Calculated properties

Formula	Space group	Functional	Remark	Result
ordered PdGe0.5Si0.5	Cm	LDA	-	unit cell volume (32 atoms) 475.2 Å³
PdAu3Zn4	P4/mmm	HISS	-	unit cell volume 122.7 Å³; number of formula units Z 1
Ba4Zr3SnO12	P4/mmm	r²SCAN	-	unit cell volume 293.7 Å³; number of formula units Z 1
Au3Cd2	C2/m	GGA-PBEsol	-	unit cell volume 179.2 Å³; number of formula units Z 2; volume per atom 17.92 Å³
Hf2Fe3Ge	P63/mmc	r²SCAN	-	unit cell volume 175.2 Å³; number of formula units Z 2; volume per atom 14.60 Å³
Y2TiIr3Ge4	P-4m2	r²SCAN	-	unit cell volume (10 atoms) 180.9 Å³
HfGa2	P6/mmm	GGA-PBEsol	doubtful: the k-mesh, or the interpolation on it, may be too coarse	unit cell volume (Z = 1) 50.29 Å³; volume per atom 16.76 Å³
Ni3Ge	P63/mmc	GGA-PBEsol	-	unit cell volume (Z = 2) 87.67 Å³; volume per atom 10.96 Å³
YbPtP	P-6m2	r²SCAN	-	unit cell volume 57.36 Å³; number of formula units Z 1
TaNb3BC3	Cm	HSE06	-	unit cell volume (Z = 2) 173.7 Å³; volume per atom 10.86 Å³
Al4PAsBiSb	Pm	r²SCAN	-	unit cell volume (8 atoms) 206.9 Å³
In5P3As2	Imm2	r2SCAN+D3(BJ)	-	unit cell volume 528.6 Å³; number of formula units Z 2
Ge6Si3C	R3m	PET-MAD-S 1.6 (machine-learned potential)	-	unit cell volume (hexagonal axes, 30 atoms) 594.2 Å³; volume per atom 19.81 Å³
NaMo6Se8	R-3	r²SCAN	-	unit cell volume (hexagonal axes) 963.9 Å³; number of formula units Z 3
Pd2Pt6Ga	P42/mnm	r²SCAN	-	unit cell volume 270.0 Å³; number of atoms in the cell 18
Rb2CuF5	P4/mmm	HSE06	not the ground state	unit cell volume 151.7 Å³; number of atoms in the cell 8; volume per atom 18.96 Å³
W2MoReS8	P-6m2	PBE+D3(BJ)	-	unit cell volume 207.0 Å³; number of formula units Z 1
Li2AcInSe4	Ama2	r²SCAN	-	unit cell volume 832.6 Å³; number of formula units Z 4; volume per atom 26.02 Å³
ScV2Ga4	I4/mmm	LDA	-	unit cell volume (14 atoms) 205.8 Å³
D03-ordered Fe3Al	-	GGA-PBEsol	-	unit cell volume 183.8 Å³; number of formula units Z 4
Sc2TiZnN	P4/mmm	LDA	-	unit cell volume 74.33 Å³; number of atoms in the cell 5
BaHgSnP2	Cc	r2SCANh	-	unit cell volume 544.6 Å³; number of formula units Z 4
CaPd2PAs	I4mm	r²SCAN	-	unit cell volume 177.6 Å³; number of formula units Z 2
VCoSi	F-43m	PET-OMAD-S (machine-learned potential)	-	unit cell volume 154.5 Å³; number of atoms in the cell 12
Ti4Re3	I4/mmm	GGA-PBEsol	-	unit cell volume 210.4 Å³; number of atoms in the cell 14; volume per atom 15.03 Å³
PdGe2Se4	P2/m	r2SCAN+rVV10	-	unit cell volume (Z = 1) 173.4 Å³
ordered Ge0.5Si0.5	Pmma	r2SCAN+rVV10	-	unit cell volume 84.80 Å³; number of atoms in the cell 4
SnSe	Pm-3m	optPBE-vdW	-	unit cell volume (2 atoms) 51.52 Å³
MgHgO2	P3m1	r2SCAN+D4	-	unit cell volume 57.19 Å³; number of formula units Z 1
Bi2ZnTiO6	I4mm	r²SCAN	-	unit cell volume 266.2 Å³; number of formula units Z 2
In2AlN3	I4/mmm	r2SCAN-L	-	unit cell volume (12 atoms) 137.6 Å³; volume per atom 11.46 Å³
cubic Ag2O	Pn-3m	PET-OMAD-S (machine-learned potential)	-	unit cell volume (Z = 2) 104.5 Å³; volume per atom 17.42 Å³